First-principles data

Task: estimate the r²SCAN result for Mg1 Tl1 Zr2 (P4/mmm).
Answer: unit-cell volume (4 atoms) 87.76 Å³

Task: estimate the r2SCAN+U result for Cr2 Ni1 O6 Zr1 (Pca2_1).
Answer: unit-cell volume (40 atoms) 402.4 Å³ and volume per atom 10.06 Å³

Q: What does r²SCAN give for antifluorite Na2O?
A: The unit-cell volume (12 atoms) is 167.9 Å³.

Task: estimate the PET-MAD (a learned potential that was trained on r2SCAN), at its own relaxed structure and not DFT's result for I3 Zr1 (Pmmn).
Answer: unit-cell volume 649.9 Å³ and number of formula units Z 4

Task: estimate the BEEF-vdW result for Se2 Zr1 (R-3m).
Answer: unit-cell volume (hexagonal axes, Z = 3) 256.5 Å³

Task: estimate the LDA result for Au1 K3 O2 Te1 Tl2 (P-4m2).
Answer: unit-cell volume 239.7 Å³, number of formula units Z 1 and volume per atom 26.64 Å³

Task: estimate the r²SCAN result for BaPd2Tl2 (I4/mmm).
Answer: unit-cell volume 259.2 Å³ and number of formula units Z 2

Task: estimate the PET-MAD-S 1.6 (machine-learned potential) result for Ca1 Li1 Sb1 (Pnma).
Answer: unit-cell volume (12 atoms) 293.6 Å³ and volume per atom 24.47 Å³

Q: What does SevenNet-l3i5+D3(BJ) (machine-learned potential) give for Bi2 Mg1 Te4 (R-3m)?
A: The unit-cell volume (hexagonal axes, Z = 3) is 659.1 Å³ and the volume per atom is 31.39 Å³.

Q: What does r2SCAN+rVV10 give for B4 ZnO?
A: The unit-cell volume is 46.80 Å³ and the number of formula units Z is 2.

Q: What does MS-PBEl give for Sc2 Te1 (P-3m1)?
A: The unit-cell volume (Z = 1) is 80.37 Å³.

Q: What does r²SCAN give for Pb1 Rb1 Sm1 (Pnma)?
A: The unit-cell volume (12 atoms) is 466.3 Å³.

Q: What does r²SCAN give for rock-salt YN (Fm-3m)?
A: The unit-cell volume is 117.3 Å³ and the number of atoms in the cell is 8.

Q: What does PET-OMAD-S (machine-learned potential) give for Sr3Bi2 (P-3m1)?
A: The unit-cell volume (Z = 1) is 196.1 Å³.

Q: What does PBEsol give for Bi1 Lu2 O2 (I4/mmm)?
A: The unit-cell volume is 185.9 Å³, the number of atoms in the cell is 10 and the volume per atom is 18.59 Å³.

Q: What does PET-OMAD-S (machine-learned potential) give for In2AlN3 (P3m1)?
A: The unit-cell volume is 82.69 Å³ and the number of formula units Z is 1.

Task: estimate the HSE06+D3 result for Bi4 Sb2 Se9 (C2/m).
Answer: unit-cell volume (Z = 2) 875.6 Å³

Task: estimate the PBEsol result for cubic perovskite CaZrO3.
Answer: unit-cell volume 68.81 Å³ and number of formula units Z 1

Q: What does PET-OMat-S (machine-learned potential) give for Sr2MgB2O6 (C2/m)?
A: The unit-cell volume is 257.4 Å³, the number of formula units Z is 2 and the volume per atom is 11.70 Å³.

Task: estimate the PET-OMAD-S+D3(BJ) (machine-learned potential) result for Ag1 As2 Cu1 Ga4 Te4 (C222).
Answer: unit-cell volume 612.5 Å³ and number of formula units Z 2

Task: estimate the r²SCAN result for As4 Ga2 Sr3 (C2/c).
Answer: unit-cell volume 974.5 Å³ and number of formula units Z 4

Task: estimate the MACE-MPA-0 (machine-learned potential) result for ordered Zn0.75Cd0.25O2 (R-3).
Answer: unit-cell volume (hexagonal axes, 36 atoms) 391.8 Å³ and volume per atom 10.88 Å³

Task: estimate the PET-MAD-S 1.6+D3(BJ) (machine-learned potential) result for Mg2CdHg3Te6 (C2).
Answer: unit-cell volume 819.9 Å³ and number of formula units Z 2

Q: What does PBEsol give for Ti (Fm-3m)?
A: The unit-cell volume (4 atoms) is 66.62 Å³.

Task: estimate the LDA result for As1 O6 Sb1 Sc2 (R3m).
Answer: unit-cell volume (hexagonal axes, Z = 3) 417.6 Å³ and volume per atom 13.92 Å³

Q: What does r²SCAN give for Li6NBr3 (Ibca)?
A: The unit-cell volume is 2963 Å³ and the number of formula units Z is 16.

Q: What does r²SCAN give for N18 Ta35 W1 (P1)?
A: The unit-cell volume is 715.0 Å³, the number of atoms in the cell is 54 and the volume per atom is 13.24 Å³.

Task: estimate the PBE+U result for MnSiO4 (P213).
Answer: unit-cell volume 426.2 Å³ and number of atoms in the cell 24

Q: What does HSE06 give for S1 Te5 Zn6 (P3m1)?
A: The unit-cell volume is 329.2 Å³ and the number of formula units Z is 1.

Q: What does r²SCAN give for Hf1 O2 (Pbcn)?
A: The unit-cell volume is 147.0 Å³ and the number of formula units Z is 4.

Q: What does r2SCAN+rVV10 give for Cl1 H1 O1 Yb1 (P6_3mc)?
A: The unit-cell volume (Z = 2) is 123.6 Å³.

Q: What does HSE06 give for Al2 In1 O6 Sc1 (P-3m1)?
A: The unit-cell volume is 105.7 Å³ and the number of formula units Z is 1.